formula & functional & ΔE_seg (deepest site) [eV] & volume increase per atom of solute in solid solution [Å^3] \\
\hline
Ca in the Pt matrix (T = 850 K) & r²SCAN & -1.666 & 5.392 \\